Calculated properties

Calculations on the (20-3) Mg13Al2O16 surface [C2/m] with r²SCAN (remark: may be polar) yield a surface energy of 1.63 J/m².

Calculations on the (102) PbS3 surface [P2_1/m] with r2SCAN+rVV10 yield a surface energy of 0.24 J/m².

Calculations on the (001) Sr23BeHf4O32 surface [Cm] with r²SCAN yield a surface energy of 0.69 J/m².

With r²SCAN, we obtain for the (051) Zr5Pt2Au3In3Sn2 surface [Imm2] a surface energy of 1.53 J/m².

Calculations on the (201) CuMg2O3 surface [C2/m] (top layer O, then CuMg2O) with r²SCAN yield a surface energy of 0.66 J/m².

Calculations on the (001) Ca4In7RhO16 surface [Pm] with r²SCAN yield a surface energy of 1.19 J/m².

Calculations on the (110) surface of CsCl-type MgPd [Pm-3m] with r²SCAN yield a surface energy of 1.19 J/m².

Calculations on the (100) V3Co7 surface [C2/m] (film thickness 18.6 Å) with MACE-MPA-0 (machine-learned potential) yield a surface energy of 2.66 J/m².

Calculations on the (10-12) HfZr2N3 surface [P-3m1] with r2SCAN+rVV10 yield a surface energy of 1.89 J/m².

With PBEsol, we obtain for the (100) surface of CrP2 [C2/m] (17.6 Å film) a surface energy of 1.74 J/m².

With r²SCAN, we obtain for the (10-10) TiNb3S6 surface [P6_322] (top layer a half layer of Nb2S4, then TiNb2S4) a surface energy of 1.49 J/m².

With r2SCAN+rVV10, we obtain for the (111) RbKNaAlH2F4 surface [P4_2/mmc] a surface energy of 0.61 J/m².

With r²SCAN, we obtain for the (110) U2Co2Al surface [P4/mbm] (top layer a half layer of U2Co2, then Co) a surface energy of 1.81 J/m².

Calculations on the (11-23) MgIn3As3Te surface [R3m] with r2SCAN+rVV10 (remark: may be polar) yield a surface energy of 0.77 J/m².

With r2SCAN+U+rVV10, we obtain for the (100) surface of C14H30CoN2O16 [P-1] (ending in O over O and CH4O) a surface energy of 0.25 J/m².

Calculations on the (130) CaPb3Se4 surface [Cmmm] with r2SCAN+rVV10 yield a surface energy of 0.51 J/m².